Calculated properties

With r2SCAN meta-GGA, we obtain for rhombohedral V3Mn2Al2 (space group #166) a largest spin moment within a sphere of 2.79 μB.
Calculations on orthorhombic Ti6RhPd (space group #65) with r2SCAN meta-GGA yield a largest spin moment within a sphere of 1.17 μB.
Calculations on Cr2NiRu (space group P4/mmm) with r2SCAN meta-GGA yield a largest spin moment within a sphere of 2.42 μB, a mean spin splitting in the top 1 eV of filled states of 0.215 eV, a mean spin splitting in the bottom 1 eV of empty states of 0.20 eV, a largest spin polarisation of a current of 22 % and a best other order less best altermagnet of 80 meV per magnetic atom.
Calculations on rhombohedral Sc2Co3Al (space group #166) with r2SCAN meta-GGA yield a largest spin moment within a sphere of 1.58 μB.
Calculations on monoclinic CoNSe (space group #12) with r²SCAN+rVV10 yield a largest spin moment within a sphere of 1.82 μB.
Calculations on cubic Ca6MnO8 (space group #225) with r²SCAN+U yield a largest spin moment within a sphere of 2.76 μB.
Calculations on monoclinic ZnNi3(P2O7)2 (space group #14) with r²SCAN+U yield a largest spin moment within a sphere of 1.73 μB, a mean spin splitting in the top 1 eV of filled states of 0.015 eV, a mean spin splitting in the bottom 1 eV of empty states of 0.006 eV and a best other order less best altermagnet of 0.4 meV per magnetic atom.
With r2SCAN meta-GGA, we obtain for MnRu4Al3 (space group P4/mmm) a largest spin moment within a sphere of 2.98 μB.
Calculations on V4NiRh4 (space group I4/mmm) with r2SCAN meta-GGA yield a largest spin moment within a sphere of 0.67 μB.
With r2SCAN meta-GGA, we obtain for monoclinic Cr2Pd5Pt5 (space group #12) a largest spin moment within a sphere of 3.08 μB.
Calculations on hexagonal Hf2Co3Al (space group #194) with r2SCAN meta-GGA yield a largest spin moment within a sphere of 0.49 μB.
With r²SCAN+U, we obtain for tetragonal Cs2TlFeO4 (space group #82) a largest spin moment within a sphere of 3.73 μB.
When TlFeSe2 (C2/m) is measured, the ordered moment is 2.1 μB (for Fe, moment perpendicular to chain). With r²SCAN+rVV10, we obtain for monoclinic TlFeSe2 (space group #12) a largest spin moment within a sphere of 3.24 μB.
Calculations on monoclinic LiAc2TcO6 (space group #14) with r2SCAN meta-GGA yield a largest spin moment within a sphere of 1.06 μB and a best other order less best altermagnet of -26 meV per magnetic atom.
With r2SCAN meta-GGA, we obtain for cubic MnRuRhSi (space group #216) a largest spin moment within a sphere of 3.67 μB.
With r2SCAN meta-GGA, we obtain for hexagonal V2GeN (space group #194) a largest spin moment within a sphere of 1.00 μB.
Calculations on tetragonal TiMnIr2 (space group #123) with r2SCAN meta-GGA yield a largest spin moment within a sphere of 3.68 μB.
With r²SCAN+rVV10, we obtain for monoclinic Cs3Ce2AcSe6 (space group #12) a largest spin moment within a sphere of 1.02 μB.
Calculations on monoclinic Mg5VO6 (space group #12) with r²SCAN+U yield a largest spin moment within a sphere of 2.24 μB.
Calculations on orthorhombic Y3CoCu2 (space group #62) with r2SCAN meta-GGA yield a largest spin moment within a sphere of 1.09 μB and a best other order less best altermagnet of -32 meV per magnetic atom.
With r2SCAN meta-GGA, we obtain for CaCrCoP2 (space group I-4m2) a largest spin moment within a sphere of 2.24 μB.
Calculations on tetragonal Ca2MnTiO6 (space group #87) with r²SCAN+U yield a largest spin moment within a sphere of 2.53 μB.
Calculations on monoclinic TlMnO3 (space group #15) with r²SCAN+U yield a largest spin moment within a sphere of 3.35 μB and a best other order less best altermagnet of -483 meV per magnetic atom.
Calculations on orthorhombic KCuPaSe3 (space group #63) with r²SCAN+rVV10 yield a largest spin moment within a sphere of 0.98 μB.
Calculations on monoclinic Li2Ba2USe5 (space group #12) with r²SCAN+rVV10 yield a largest spin moment within a sphere of 2.01 μB.
Calculations on trigonal Rb3KMn2Cl8 (space group #164) with r²SCAN+U+rVV10 yield a largest spin moment within a sphere of 4.27 μB.
With r2SCAN meta-GGA, we obtain for monoclinic La3YMg2 (space group #10) a largest spin moment within a sphere of 0.22 μB.
With r2SCAN meta-GGA, we obtain for tetragonal V2Pt9Zn (space group #123) a largest spin moment within a sphere of 1.39 μB.
With r²SCAN+U, we obtain for monoclinic Fe5O2F8 (space group #4) a largest spin moment within a sphere of 3.86 μB, a mean spin splitting in the top 1 eV of filled states of 0.003 eV and a mean spin splitting in the bottom 1 eV of empty states of 0.002 eV.
Calculations on cubic potassium hexachlorotechnetate (space group #225) with r²SCAN+rVV10 yield a largest spin moment within a sphere of 2.06 μB.
With r2SCAN meta-GGA, we obtain for tetragonal Ti9Ga2Al (space group #123) a largest spin moment within a sphere of 0.49 μB and a best other order less best altermagnet of -2.6 meV per magnetic atom.
Calculations on orthorhombic Ba4YMo3O12 (space group #71) with r²SCAN+U yield a largest spin moment within a sphere of 1.00 μB.